Computed values

As measured, Hf5Si3 (P63/mcm) has a density of 10.8 g/cm³ (D8_8, possibly stabilised by C, N, O or B impurities, X-ray density) and a formation enthalpy of -559 kJ/mol (298 K). With r2SCAN, we obtain for Hf5Si3 in P6_3/mcm, No. 193 an energy above hull of 38 meV/atom, a cohesive energy of 6.51 eV/atom, a states at Fermi level of 0.36 per eV per atom, an unenhanced Sommerfeld coefficient of 6.80 mJ/(mol K²), a density of 11.05 g/cm³ and a formation energy with spin-orbit coupling of -0.788 eV/atom.